Crystal  Space group  Method  N_V (300 K) [per cm³]  Valence-band separation E_v1 − E_v2 within the VBM spin channel [eV]  Depth of the opposite-spin valence-band top below the VBM [eV]
NaV2O4  Pmmn, orthorhombic  r²SCAN+U  4e+19  0.00  2.52